Crystal & Space group & Method & Result \\
\hline
RbAm(NH2)3 & C2/c & r²SCAN & magnetic moment per formula unit 0.00 μB \\
O2SrY & Pca21 & r²SCAN & net moment 0.00 μB/formula unit \\